Y2Sc3InN6 (C2/m) / PET-OMat-S (machine-learned potential) / unit cell volume: 308.2 Å³ / number of atoms in the cell: 24 / volume per atom: 12.84 Å³
TiNF (Pmmn) / optB86b-vdW / conventional cell volume (6 atoms): 69.72 Å³ / volume per atom: 11.62 Å³
cesium lanthanum oxide CsLaO₂ (P6₃/mmc, no. 194) / r²SCAN+rVV10 / unit cell volume: 166.5 Å³ / number of atoms in the cell: 8
Nb3AsS6 (P21/m) / PET-MAD-S 1.6 (machine-learned potential) / cell volume: 374.2 Å³ / number of atoms in the cell: 20 / volume per atom: 18.71 Å³
AgZnInS3 (Cm) / vdW-DF3-opt1 / volume of the unit cell (Z = 2): 269.1 Å³ / volume per atom: 22.42 Å³
MgGeN2 (R-3m) / r²SCAN+D3(BJ) / volume of the conventional unit cell (hexagonal axes): 111.4 Å³ / number of atoms in the cell: 12
CrB-type ZrAl (Cmcm) / DFT-r2SCAN / unit cell volume (8 atoms): 157.1 Å³ / volume per atom: 19.63 Å³
RbInAsH (P63mc) / DFT-r2SCAN / unit cell volume (Z = 2): 211.7 Å³
rubidium copper titanium sulfide RbCuTiS₃ (P2₁/m, no. 11) / DFT-r2SCAN / unit cell volume (12 atoms): 261.5 Å³
Ba₂PBr (R-3m, no. 166) / SevenNet-l3i5 (machine-learned potential) / cell volume (hexagonal axes): 455.0 Å³ / number of atoms in the cell: 12
CuGa₂PS₂ (I-4m2, no. 119) / TM / volume of the unit cell: 227.8 Å³ / number of atoms in the cell: 12
AlB₂N₃ (P-6m2, no. 187) / rVV10 / unit cell volume (Z = 2): 130.2 Å³ / volume per atom: 10.85 Å³
zinc-blende AlSb / PBEsol+D3(BJ)-ATM / volume of the conventional unit cell: 227.0 Å³ / number of formula units Z: 4 / volume per atom: 28.37 Å³
ZnS₂O₇ (P2₁, no. 4) / DFT-r2SCAN / volume of the conventional unit cell: 264.4 Å³ / number of atoms in the cell: 20
Rb₄AsI (C2/m, no. 12) / DFT-PBEsol / unit-cell volume: 604.5 Å³ / number of formula units Z: 2
PoGa₂Se₄ (I4/m, no. 87) / DFT (LDA) / volume of the unit cell (Z = 2): 353.7 Å³
titanium tantalum nitride Ti₃TaN₂ (Cmcm, no. 63) / DFT-r2SCAN / unit cell volume: 301.7 Å³ / number of atoms in the cell: 24
BaSrS₂O₆ (R-3, no. 148) / DFT-r2SCAN / unit cell volume (hexagonal axes): 509.4 Å³ / number of atoms in the cell: 30
Nb3SeI3Br4 (P3m1) / r²SCAN+rVV10 / unit cell volume (Z = 1): 311.3 Å³
Mn2NI (R-3m) / DFT-r2SCAN / volume of the unit cell (hexagonal axes): 201.7 Å³ / number of atoms in the cell: 12
HfZrN2 (P-1) / PET-MAD-S 1.6 (machine-learned potential) / conventional cell volume: 94.24 Å³ / number of formula units Z: 2
SrPd7ClF15 (R3) / DFT-r2SCAN / cell volume V (hexagonal axes): 977.0 Å³ / number of atoms in the cell: 72 / volume per atom: 13.57 Å³
scandium indium oxide ScIn₃O₆ (Cm, no. 8) / DFT-PBEsol / volume of the conventional unit cell (20 atoms): 261.7 Å³
cesium palladium sulfide Cs₂Pd₃S₄ (Fmmm, no. 69) / r²SCAN+rVV10 / volume of the conventional unit cell (36 atoms): 932.8 Å³ / volume per atom: 25.91 Å³
hafnium titanium nitride HfTiN₂ (P4/mmm, no. 123) / PET-OMAD-S (machine-learned potential) / cell volume V: 41.78 Å³ / number of atoms in the cell: 4
MgBeO2 (Pna21) / DFT-r2SCAN / volume of the conventional unit cell: 144.6 Å³ / number of formula units Z: 4
Ag₁₆BiAl₇B₈Se₃₂ (P-4, no. 81) / r²SCANh / cell volume V (Z = 1): 1418 Å³
In3Ga (Cmmm) / DFT-PBEsol / unit-cell volume: 187.8 Å³ / number of formula units Z: 2
antifluorite Rb2Se (Fm-3m) / DFT-PBE / volume of the unit cell (12 atoms): 541.0 Å³ / volume per atom: 45.08 Å³
Fe₄Rh₄Ir₅ intermetallic (I4/m, no. 87) / DFT-r2SCAN / conventional cell volume (Z = 2): 351.8 Å³ / volume per atom: 13.53 Å³
Bi7InGe6O24 (R3) / r²SCANh / cell volume (hexagonal axes): 1707 Å³ / number of formula units Z: 3
magnesium zinc selenide MgZnSe₂ (R3m, no. 160) / r²SCAN+rVV10 / volume of the unit cell (hexagonal axes): 1160 Å³ / number of formula units Z: 12 / volume per atom: 24.16 Å³